DFT results

Calculations on tetragonal Mn2PRbSe [I4mm] with r²SCAN+rVV10 yield a volume of the conventional unit cell of 236.8 Å³, a number of formula units Z of 2 and a volume per atom of 23.68 Å³.
With r²SCAN+rVV10, we obtain for BiSn5Se7 [Cmcm] a volume of the conventional unit cell of 1400 Å³, a number of formula units Z of 4 and a volume per atom of 26.93 Å³.
Calculations on triclinic AuClS [P-1] with optB86b-vdW yield a volume of the conventional unit cell of 142.2 Å³, a number of formula units Z of 2 and a volume per atom of 23.69 Å³.
With DFT-r2SCAN, we obtain for Ti4SnPN2 [P-6m2] a volume of the conventional unit cell of 106.0 Å³ and a number of atoms in the cell of 8.
Calculations on hexagonal C2Nb3P [P6_3/mmc] with revTPSS yield a volume of the conventional unit cell of 151.3 Å³, a number of atoms in the cell of 12 and a volume per atom of 12.61 Å³.
With PET-OMat-S (machine-learned potential), we obtain for PtNiGa2 [P4/mmm] a volume of the conventional unit cell of 55.49 Å³ and a number of formula units Z of 1.
Calculations on orthorhombic CoCs2Pd2S4 [Fmmm] with N12 yield a volume of the conventional unit cell of 933.9 Å³ and a number of atoms in the cell of 36.
With BLYP, we obtain for D022 VPd3 [I4/mmm] (remark: not the ground state; doubtful) a volume of the conventional unit cell of 124.5 Å³ and a number of atoms in the cell of 8.